DFT results

Ba2Ag2Sn (C2/c, #15) / r2SCAN meta-GGA / optical dielectric constant (real part, 633 nm): -1.9 / ε_2 at 633 nm: 16
FeCo5 (P4/mmm, #123) / r2SCAN meta-GGA / absorptive part of the interband relative permittivity at 3 eV: 15 / absorptive part of the interband relative permittivity at 5 eV: 4.4
magnesium fluoride (Pa-3, #205), external pressure of 8 GPa / DFT (PBEsol) / lowest optical phonon frequency at Γ (imaginary shown as negative): 109.4 cm⁻¹ / average lattice thermal conductivity at 300 K: 12.15 W/m-K / isotropic average of the lattice thermal conductivity tensor at 300 K in the absence of isotopic disorder: 12.27 W/m-K; vs expt.: MgF2 (P42/mnm) at ambient pressure: thermal conductivity = 0.151 W/(cm K) (293 K)
Ca2PdPt4Sb3 (P-4m2, #115) / r2SCAN meta-GGA / plasma energy: 4.08 eV / RMS Fermi velocity: 5.37 ×10⁵ m/s / figure of merit ρ_0λ: 16.5 ×10⁻¹⁶ Ω m² / minimum plasma frequency: 2.61 eV / maximum plasma frequency: 4.64 eV / figure of merit ρλ along the optimal transport axis: 12.9 ×10⁻¹⁶ Ω m²